DFT results

According to r²SCAN, Ti2Ta4V [P-1, no. 2] has a Ti spin moment magnitude (with SOC) of 0.33 μB and a V spin moment magnitude (with SOC) of 1.41 μB.
At the HSE06 level, Rb2NaEuF6 [I4/m, no. 87] shows a calculated min. direct gap of 5.23 eV.
According to r²SCAN, CaCuMg30O32 [P4/mmm, no. 123] (at 300 K) has a cubic anharmonic force as a percentage of the harmonic force at classical thermal displacements of 12 and a percentage share of four-phonon interactions in the scattering of heat-conducting phonons of 4.
At the r²SCAN level, beta-HfF4 shows a bulk modulus K of 149 GPa.